La4YGa5 (space group P4/mmm)
functional: r²SCAN
interband ε2 (0.5 eV): 18
interband ε2 (0.75 eV): 32
interband ε2 (1 eV): 46
interband ε2 (1.25 eV): 47
interband ε2 (1.5 eV): 38
interband ε2 (2 eV): 25

Rb$_{2}$Sc$_{2}$Sb$_{2}$S (space group I4/mmm)
functional: r2SCAN+rVV10
interband ε2 (3 eV): 7.2
interband ε2 (5 eV): 4.0